First-principles data

Compound	Symmetry	Theory	Result
C15 CaRh<sub>2</sub>	-	PBE	volume 18.0 Å³ per atom
Hg<sub>2</sub>NI	Fd-3m	r2SCAN+rVV10	density-of-states mass of the electrons 0.21 mₑ; electron mass in the lightest direction 0.22 mₑ; electron mass in the heaviest direction 0.22 mₑ; electrons' distance to the next band at their edge 2.09 eV; density-of-states mass of the holes 7.77 mₑ; hole mass in the lightest direction 2.47 mₑ
ScCoSi<sub>2</sub>	Cmcm	r2SCAN	magnetic moment 0.00 μB per atom
LiYZnAl	F-43m	r2SCAN	formation energy -0.25 eV per atom